Calculated properties

| compound | space group | theory | result |
|---|---|---|---|
| Ge4Sn | I-4m2 | PET-MAD-S 1.6 (machine-learned potential) | unit-cell volume 507.7 Å³; number of atoms in the cell 20 |
| ScTlSSe | P-6m2 | SevenNet-l3i5 (machine-learned potential) | unit-cell volume 200.7 Å³; number of atoms in the cell 8 |
| lanthanum diarsenide | P2_1/c | DFT (r2SCAN) | unit-cell volume (Z = 4) 305.6 Å³ |
| Pt2Cu3 | R-3m | DFT (r2SCAN) | unit-cell volume (hexagonal axes, 15 atoms) 198.6 Å³ |
| RbNaH2 | P4/mmm | PET-MAD-S 1.6+D3(BJ) (machine-learned potential) | unit-cell volume (4 atoms) 83.12 Å³ |
| Zr6NiZn | Pm-3 | DFT-PBE | unit-cell volume (8 atoms) 161.4 Å³; volume per atom 20.17 Å³ |
| HfFeGa2 | Cmcm | DFT-PBEsol | unit-cell volume (Z = 4) 238.9 Å³; volume per atom 14.93 Å³ |
| WTiSSe3 | P3m1 | DFT (LDA) | unit-cell volume (Z = 1) 116.5 Å³ |
| tungsten triselenide | P4/nmm | DFT-PBEsol | unit-cell volume 267.1 Å³; number of atoms in the cell 8; volume per atom 33.39 Å³ |
| V5NiPt4 | P4/mmm | DFT (r2SCAN) | unit-cell volume 137.8 Å³; number of formula units Z 1 |
| Sr2PdAu7 | P-4m2 | DFT (r2SCAN) | unit-cell volume 220.2 Å³; number of atoms in the cell 10; volume per atom 22.02 Å³ |
| ZrBi | Cmcm | vdW-DF3-opt2 | unit-cell volume 600.0 Å³; number of atoms in the cell 24 |
| Ni2CuIn5 | Imm2 | DFT (LDA) | unit-cell volume (16 atoms) 298.4 Å³; volume per atom 18.65 Å³ |
| rock-salt rubidium hydride | - | PBE0 | unit-cell volume 217.8 Å³; number of formula units Z 4 |
| MgHfNi4 | F-43m | DFT (r2SCAN) | unit-cell volume (Z = 4) 311.2 Å³ |
| TiNbAs2Cl2 | P2/m | DFT-PBEsol | unit-cell volume 113.5 Å³; number of atoms in the cell 6; volume per atom 18.92 Å³ |
| SrAl2B2O7 | R32 | DFT (r2SCAN) | unit-cell volume (hexagonal axes) 503.0 Å³; number of formula units Z 3 |
| ThCu2P2 | P-3m1 | hybrid DFT (HSE06) | unit-cell volume (Z = 1) 91.16 Å³ |
| Pd4GeSi3 | Pm | DFT-PBE | unit-cell volume (8 atoms) 123.5 Å³ |
| Ta2Ni | I4/mmm | DFT-PBE | unit-cell volume 95.82 Å³; number of formula units Z 2 |
| trilithium nitride | Pm-3m | DFT (r2SCAN) | unit-cell volume 57.76 Å³; number of formula units Z 1 |
| InAl4PAs4 | Imm2 | DFT-PBEsol | unit-cell volume 465.9 Å³; number of atoms in the cell 20 |
| Pr2SiO4(CN2) | P-1 | r2SCANh | unit-cell volume 271.8 Å³; number of formula units Z 2 |
| MgCo4Ge6 | I-42m | DFT-PBE | unit-cell volume 330.9 Å³; number of atoms in the cell 22 |